Simulation summary

Calculations on tetragonal Al1 Fe6 Ga1 (P4/mmm) with r2SCAN yield a total magnetic moment per formula unit of 14.5 μB.

Calculations on HfRePtSe6 (P3m1) with r2SCAN (remark: another spin order may be lower) yield a magnetic moment per formula unit of 2.64 μB.

Calculations on VTe2 (P63mc) with BEEF-vdW (remark: another spin order may be lower) yield a total spin moment of 1.20 μB/formula unit.

Calculations on Ni7Cu2 (P-62m) with PBEsol (remark: another spin order may be lower) yield a magnetic moment of 3.61 μB per formula unit.

With r2SCAN+U+rVV10, we obtain for CeMnI6 (P-31m) a total magnetic moment of 5.00 μB per formula unit.

With r2SCAN, we obtain for monoclinic F5 O1 S1 Yb3 (Pm) a net moment of 3.0 μB/formula unit.

Calculations on rhombohedral Al1 Co1 Ga1 Sc4 Zn1 (R3m) with PBEsol (remark: another spin order may be lower) yield a total spin moment per formula unit of 0.53 μB.

With r2SCAN+U, we obtain for rhombohedral Cu1 Fe1 O3 (R-3) a total magnetic moment of 3.0 μB/formula unit.